Simulation summary

r²SCAN+rVV10 predicts that Cs₂CeCl₆ (cesium hexachlorocerate(IV)) (P-3m1) has a volume of the conventional unit cell (Z = 1) of 285.4 Å³.
DFT (r2SCAN) gives Ni₄Pd₃Cu (P4mm) a volume of the conventional unit cell of 99.44 Å³ and a number of atoms in the cell of 8.